First-principles data

1. Sc5SiS4 (space group I4/m): r2SCAN root mean square Fermi speed 0.62 ×10⁶ m/s, coupling weighted logarithmic mean phonon energy 23 meV, coupling weighted root mean square phonon energy 26 meV, lambda times mean square phonon energy 250 meV², phonon energy below which half of lambda lies 22 meV, highest phonon energy 49 meV
2. SrRhGe3 (space group I4mm): r2SCAN root mean square Fermi speed 0.63 ×10⁶ m/s, coupling weighted logarithmic mean phonon energy 14 meV, coupling weighted root mean square phonon energy 16 meV, lambda times mean square phonon energy 120 meV², phonon energy below which half of lambda lies 14 meV, highest phonon energy 30 meV
3. TiNiAs (titanium nickel arsenide) (space group Pnma): r2SCAN root mean square Fermi speed 0.19 ×10⁶ m/s, coupling weighted logarithmic mean phonon energy 18 meV, coupling weighted root mean square phonon energy 21 meV, lambda times mean square phonon energy 190 meV², phonon energy below which half of lambda lies 18 meV, highest phonon energy 38 meV
4. Ba-Ca-Mg compound Ba4CaMg3 (space group Pmmm): r2SCAN root mean square Fermi speed 0.36 ×10⁶ m/s, coupling weighted logarithmic mean phonon energy 7.0 meV, coupling weighted root mean square phonon energy 9.7 meV, lambda times mean square phonon energy 38 meV², phonon energy below which half of lambda lies 6.8 meV, highest phonon energy 19 meV